DFT results

At the r²SCAN level, Ca2BaF7 (C2/m, No. 12) shows an EFG tensor eigenvalue Vzz for Ba of 10.2 ×10²¹ V/m², a Ba-site field-gradient asymmetry parameter of 0.58, a size of the Ba NMR quadrupolar coupling CQ of 58.3 MHz, a max. NQR freq. (Ba) of 30.7 MHz, an EFG tensor eigenvalue Vzz for Ca of 1.62 ×10²¹ V/m² and a Ca-site field-gradient asymmetry parameter of 0.34.
At the r2SCAN+rVV10 level, Cu2K3CsAs2 (Pm, No. 6) shows an EFG tensor eigenvalue Vzz for Cs of -8.24 ×10²¹ V/m², a Cs-site field-gradient asymmetry parameter of 0.23, a size of the Cs NMR quadrupolar coupling CQ of 0.683 MHz, a max. NQR freq. (Cs) of 0.146 MHz, an EFG tensor eigenvalue Vzz for Cu of -9.20 ×10²¹ V/m² and a Cu-site field-gradient asymmetry parameter of 0.01.